First-principles data

We ran PET-MAD-S 1.6+D3(BJ) (machine-learned potential) on SbSeCl (space group C2/m) (+3% biaxial strain in the (100) plane, other dimensions held) and found that its wavenumber of the lowest-lying optical phonon at the Brillouin zone centre (negative if imaginary) is -26.76 1/cm.